Calculated properties

cubic intermetallic ScCuZn₂ (space group Fm3̄m); DFT-r2SCAN; unit cell volume: 238.1 Å³; number of formula units Z: 4
defect chalcopyrite Ga₂Se₄Zn (space group I4̄); r²SCAN+rVV10; unit cell volume: 332.1 Å³; number of formula units Z: 2
monoclinic Na₂Ti₃O₇ (sodium titanium oxide) (space group P2₁/m); BEEF-vdW; unit cell volume: 299.8 Å³; number of formula units Z: 2; volume per atom: 12.49 Å³
NiAuIn (space group P63/mmc); DFT-PBE; conventional cell volume (6 atoms): 103.3 Å³; volume per atom: 17.21 Å³
hcp Zr; PET-OMat-S (machine-learned potential); unit-cell volume: 46.80 Å³; number of atoms in the cell: 2; volume per atom: 23.40 Å³
InGaAlSb3 (space group P3m1); DFT-PBEsol; unit-cell volume: 185.0 Å³; number of formula units Z: 1
Rb2N2F (space group C2/m); PET-MAD-S 1.6 (machine-learned potential); unit-cell volume (Z = 2): 214.6 Å³
tetragonal NdNi₂Ge₂ (neodymium nickel germanide) (space group I4/mmm); DFT-r2SCAN; cell volume V: 166.7 Å³; number of formula units Z: 2
monoclinic CdCu₂SSe₃Sn (space group Cm); DFT-r2SCAN; conventional cell volume: 378.7 Å³; number of atoms in the cell: 16; volume per atom: 23.67 Å³
SrTi7Ta8C16 (space group P-1); DFT-r2SCAN; conventional cell volume (Z = 1): 354.9 Å³
rhombohedral TlGaF₆ (thallium gallium fluoride) (space group R3̄); DFT-r2SCAN; cell volume V (hexagonal axes, 24 atoms): 318.4 Å³; volume per atom: 13.27 Å³
tetragonal intermetallic LiIn₃ (space group I4/mmm); OFR2; unit cell volume: 178.9 Å³; number of formula units Z: 2; volume per atom: 22.36 Å³
hcp Rh; DFT-PBE; cell volume (2 atoms): 28.18 Å³
tetragonal BeGeMgTe₄ (space group I4̄); DFT-r2SCAN; unit cell volume: 427.6 Å³; number of atoms in the cell: 14; volume per atom: 30.54 Å³
Cu2Fe4S7 (space group C2); DFT-r2SCAN; cell volume V: 498.9 Å³; number of atoms in the cell: 26; volume per atom: 19.19 Å³
trigonal LiTlTcCl₆ (lithium thallium technetium chloride) (space group P3̄1c); r²SCAN+rVV10; unit cell volume (Z = 2): 481.3 Å³
tetragonal intermetallic CaLa₅ (space group P4/mmm); DFT-r2SCAN; volume of the unit cell (Z = 1): 236.3 Å³; volume per atom: 39.39 Å³
monoclinic HfTiGe₂ (hafnium titanium germanide) (space group P2/m); DFT-r2SCAN; volume of the conventional unit cell: 69.43 Å³; number of formula units Z: 1; volume per atom: 17.36 Å³
CoPt3GeSi3 (space group Pm); r²SCAN+rVV10; cell volume V (Z = 1): 115.0 Å³
monoclinic GePSbZn (space group Cc); MACE-MPA-0 (machine-learned potential); unit cell volume (16 atoms): 390.0 Å³
rhombohedral C₆Ca₂MgN₆O₆ (space group R3̄); r²SCAN+D3(BJ)-ATM; cell volume V (hexagonal axes, Z = 3): 624.1 Å³; volume per atom: 9.906 Å³
tetragonal V₃MoC₄ (vanadium molybdenum carbide) (space group P4/mmm); DFT-r2SCAN; unit cell volume (8 atoms): 74.53 Å³
celestine (O₄SSr) (space group Pnma); DFT-HSE06; cell volume (24 atoms): 313.1 Å³
orthorhombic BrOTl (space group Pmmn); HSE06+D3(BJ); conventional cell volume: 132.5 Å³; number of atoms in the cell: 6